formula  space group  functional  result
Ag2Mg2F7  Fd-3m  DFT-r2SCAN  imaginary part of the interband dielectric function at 0.5 eV 4.4; imaginary part of the interband dielectric function at 0.75 eV 1.3; imaginary part of the interband dielectric function at 1 eV 0.26; imaginary part of the interband dielectric function at 1.25 eV 0.00; imaginary part of the interband dielectric function at 1.5 eV 0.12; imaginary part of the interband dielectric function at 2 eV 0.16
Ca₂YAg₂  P4/mbm, #127  DFT-r2SCAN  imaginary part of the interband dielectric function at 3 eV 3.6; imaginary part of the interband dielectric function at 5 eV 3.2
Y₃Zn₃Al₈  Immm, #71  DFT-r2SCAN  imaginary part of the interband dielectric function at 3 eV 23; imaginary part of the interband dielectric function at 5 eV 6.2
manganese mononitride  F4̄3m, #216  DFT-r2SCAN  imaginary part of the interband dielectric function at 3 eV 10; imaginary part of the interband dielectric function at 5 eV 4.0
Sr₂CuNiN₂  Pmmm, #47  DFT-r2SCAN  imaginary part of the interband dielectric function at 3 eV 5.3; imaginary part of the interband dielectric function at 5 eV 4.9
Y₃Mg₃CuZnAl  P6̄, #174  DFT-r2SCAN  imaginary part of the interband dielectric function at 0.5 eV 71; imaginary part of the interband dielectric function at 0.75 eV 41; imaginary part of the interband dielectric function at 1 eV 34; imaginary part of the interband dielectric function at 1.25 eV 28; imaginary part of the interband dielectric function at 1.5 eV 29; imaginary part of the interband dielectric function at 2 eV 19
CoRhPd₂As₂  P4̄m2, #115  DFT-r2SCAN  imaginary part of the interband dielectric function at 3 eV 16; imaginary part of the interband dielectric function at 5 eV 7.7
Cu2HfSi  Cmcm  DFT-r2SCAN  imaginary part of the interband dielectric function at 3 eV 15; imaginary part of the interband dielectric function at 5 eV 10
YIr₂  P6₃/mmc, #194  DFT-r2SCAN  imaginary part of the interband dielectric function at 3 eV 18; imaginary part of the interband dielectric function at 5 eV 7.2
AuSn5As4  I4/mmm  DFT-r2SCAN  imaginary part of the interband dielectric function at 3 eV 13; imaginary part of the interband dielectric function at 5 eV 3.0
Fe₂Rh₃Zn  P4/mmm, #123  DFT-r2SCAN  imaginary part of the interband dielectric function at 0.5 eV 8.6; imaginary part of the interband dielectric function at 0.75 eV 11; imaginary part of the interband dielectric function at 1 eV 20; imaginary part of the interband dielectric function at 1.25 eV 26; imaginary part of the interband dielectric function at 1.5 eV 28; imaginary part of the interband dielectric function at 2 eV 33
NiSi3  P21/m  DFT-r2SCAN  imaginary part of the interband dielectric function at 3 eV 23; imaginary part of the interband dielectric function at 5 eV 12
SrAu2GaAl  P4/nmm  DFT-r2SCAN  imaginary part of the interband dielectric function at 3 eV 4.7; imaginary part of the interband dielectric function at 5 eV 6.1
Mg₃Pd  Cmcm, #63  DFT-r2SCAN  imaginary part of the interband dielectric function at 3 eV 3.5; imaginary part of the interband dielectric function at 5 eV 2.3
ScRh₂PdB  P4/mmm, #123  DFT-r2SCAN  imaginary part of the interband dielectric function at 3 eV 16; imaginary part of the interband dielectric function at 5 eV 7.5
Y₄GaAsS₂  P2/m, #10  DFT-r2SCAN  imaginary part of the interband dielectric function at 3 eV 7.8; imaginary part of the interband dielectric function at 5 eV 6.8
Sr₄Zn₂In  R3̄m, #166  DFT-r2SCAN  imaginary part of the interband dielectric function at 0.5 eV 57; imaginary part of the interband dielectric function at 0.75 eV 54; imaginary part of the interband dielectric function at 1 eV 39; imaginary part of the interband dielectric function at 1.25 eV 26; imaginary part of the interband dielectric function at 1.5 eV 15; imaginary part of the interband dielectric function at 2 eV 9.3
Ca2CuAg  P21/m  DFT-r2SCAN  imaginary part of the interband dielectric function at 3 eV 3.9; imaginary part of the interband dielectric function at 5 eV 2.2
La2IrSn  P21/m  DFT-r2SCAN  imaginary part of the interband dielectric function at 0.5 eV 52; imaginary part of the interband dielectric function at 0.75 eV 44; imaginary part of the interband dielectric function at 1 eV 33; imaginary part of the interband dielectric function at 1.25 eV 25; imaginary part of the interband dielectric function at 1.5 eV 19; imaginary part of the interband dielectric function at 2 eV 11
Gd2ThMg  P4/mmm  DFT-r2SCAN  imaginary part of the interband dielectric function at 0.5 eV 96; imaginary part of the interband dielectric function at 0.75 eV 82; imaginary part of the interband dielectric function at 1 eV 52; imaginary part of the interband dielectric function at 1.25 eV 36; imaginary part of the interband dielectric function at 1.5 eV 29; imaginary part of the interband dielectric function at 2 eV 23
CaMg7  P-6m2  DFT-r2SCAN  imaginary part of the interband dielectric function at 3 eV 3.0; imaginary part of the interband dielectric function at 5 eV 1.2
SrPd₃  R3̄m, #166  DFT-r2SCAN  imaginary part of the interband dielectric function at 3 eV 9.7; imaginary part of the interband dielectric function at 5 eV 4.9
Ti6GaSb2  P-62m  DFT-r2SCAN  imaginary part of the interband dielectric function at 3 eV 14; imaginary part of the interband dielectric function at 5 eV 7.7
Zn5Al  Amm2  DFT-r2SCAN  imaginary part of the interband dielectric function at 3 eV 11; imaginary part of the interband dielectric function at 5 eV 1.5